1. orthorhombic Pd4 Si1 (Cmmm): DFT (r2SCAN) field gradient Vzz (Si) 0.68 ×10²¹ V/m², field gradient's asymmetry (Si) 0.13
2. monoclinic Na2 O6 Sr2 Te1 (C2/m): DFT (r2SCAN) field gradient Vzz (Na) -2.56 ×10²¹ V/m², field gradient's asymmetry (Na) 0.59, quadrupole coupling size (Na) 6.43 MHz, highest NQR line (Na) 3.40 MHz, field gradient Vzz (Sr) 9.39 ×10²¹ V/m², field gradient's asymmetry (Sr) 0.42
3. K3Tl2NpS6 (C2/m): r2SCAN+rVV10 field gradient Vzz (Tl) 2.17 ×10²¹ V/m², field gradient's asymmetry (Tl) 0.73
4. tetragonal Mg8 Rh4 Sr1 (I4/mmm): DFT (r2SCAN) field gradient Vzz (Sr) 2.02 ×10²¹ V/m², field gradient's asymmetry (Sr) 0.00, quadrupole coupling size (Sr) 14.9 MHz, highest NQR line (Sr) 2.49 MHz, field gradient Vzz (Rh) -14.8 ×10²¹ V/m², field gradient's asymmetry (Rh) 0.12
5. tetragonal Ba1 Ir1 P2 Ru1 (I-4m2): DFT (r2SCAN) field gradient Vzz (P) -2.76 ×10²¹ V/m², field gradient's asymmetry (P) 0.85
6. orthorhombic Mg3 Pd1 (Pmmn): DFT (r2SCAN) field gradient Vzz (Pd) 2.12 ×10²¹ V/m², field gradient's asymmetry (Pd) 0.51, quadrupole coupling size (Pd) 33.9 MHz, highest NQR line (Pd) 9.71 MHz
7. CrRh2 (P63/mmc): DFT (r2SCAN) field gradient Vzz (Cr) 1.21 ×10²¹ V/m², field gradient's asymmetry (Cr) 0.26, quadrupole coupling size (Cr) 4.41 MHz, highest NQR line (Cr) 2.23 MHz, field gradient Vzz (Rh) -1.21 ×10²¹ V/m², field gradient's asymmetry (Rh) 0.11
8. orthorhombic Cs1 O6 Pa1 W1 (Imma): DFT (r2SCAN) field gradient Vzz (Cs) 0.55 ×10²¹ V/m², field gradient's asymmetry (Cs) 0.75, quadrupole coupling size (Cs) 0.046 MHz, highest NQR line (Cs) 0.009 MHz, field gradient Vzz (Pa) -5.30 ×10²¹ V/m², field gradient's asymmetry (Pa) 0.87
9. tetragonal Mg4 Pd5 Ta1 (P4/mmm): DFT (r2SCAN) field gradient Vzz (Ta) 1.18 ×10²¹ V/m², field gradient's asymmetry (Ta) 0.00, quadrupole coupling size (Ta) 90.5 MHz, highest NQR line (Ta) 19.4 MHz
10. TbB12 (Fm-3m): DFT (r2SCAN) field gradient Vzz (Tb) 0.00 ×10²¹ V/m², field gradient Vzz (B) 1.12 ×10²¹ V/m², field gradient's asymmetry (B) 0.91, quadrupole coupling size (B) 1.10 MHz, highest NQR line (B) 0.620 MHz
11. hexagonal La1 Rh1 S1 (P-6m2): DFT (r2SCAN) field gradient Vzz (S) -8.05 ×10²¹ V/m², field gradient's asymmetry (S) 0.00, quadrupole coupling size (S) 13.5 MHz, highest NQR line (S) 6.75 MHz
12. monoclinic Ca2 Ge3 Mg1 Pt2 (Cm): DFT (r2SCAN) field gradient Vzz (Mg) 1.71 ×10²¹ V/m², field gradient's asymmetry (Mg) 0.52, quadrupole coupling size (Mg) 8.24 MHz, highest NQR line (Mg) 2.36 MHz